Calculated properties

At the r2SCAN+rVV10 level, Rb3Y3PuTe8 [R-3m] shows a unit-cell volume (hexagonal axes, 45 atoms) of 1751 Å³ and a volume per atom of 38.92 Å³.

According to PBEsol, Zr2InB [R-3m] has a unit-cell volume (hexagonal axes) of 227.1 Å³ and a number of formula units Z of 3.